We ran r2SCAN on nickel niobate (NiNb$_2$O$_6$) [P4$_2$/mnm] and found that its M$_{tot}$ is 0.00 μB per formula unit.

When Ta3Ru2 [C2/m] is calculated with r2SCAN, the net magnetic moment is 0.00 μB/formula unit.

When HfN$_2$Ti [P6$_3$/mmc] is calculated with r2SCAN, the magnetic moment is 0.00 μB/formula unit.

We ran PBEsol on Pt$_5$Pu [R3m] and found that its net magnetic moment is 0.00 μB/formula unit.